First-principles data

Task: estimate the r2SCAN meta-GGA result for VRu2Ir (space group Ama2, no. 40).
Answer: DOS(EF) (with SOC) 0.95 per eV per atom and cohesive energy including spin-orbit coupling 6.10 eV atom⁻¹

Q: What does r2SCAN meta-GGA give for CaRh2Sn4 (space group Pnma, no. 62)?
A: The DOS(EF) (with SOC) is 0.30 per eV per atom.

Q: What does r2SCAN meta-GGA give for Ta2FeGa3 (space group P63/mmc, no. 194)?
A: The DOS(EF) (with SOC) is 0.29 per eV per atom.

Q: What does r2SCAN meta-GGA give for Y10Al3Sb3 (space group P-62m, no. 189)?
A: The DOS(EF) (with SOC) is 0.55 per eV per atom.

Q: What does r2SCAN meta-GGA give for MnPd12Sb3 (space group P4/mmm, no. 123)?
A: The DOS(EF) (with SOC) is 0.29 per eV per atom.

Q: What does r2SCAN meta-GGA give for Ti5MnIr4 (space group P4/mmm, no. 123)?
A: The DOS(EF) (with SOC) is 0.49 per eV per atom and the cohesive energy including spin-orbit coupling is 6.01 eV atom⁻¹.

Q: What does r2SCAN meta-GGA give for Mg2TaPt3 (space group P4/mmm)?
A: The DOS(EF) (with SOC) is 0.41 per eV per atom and the cohesive energy including spin-orbit coupling is 5.19 eV atom⁻¹.

Q: What does r2SCAN meta-GGA give for V3W2Cr4 (space group P-3m1)?
A: The DOS(EF) (with SOC) is 0.49 per eV per atom and the cohesive energy including spin-orbit coupling is 4.74 eV atom⁻¹.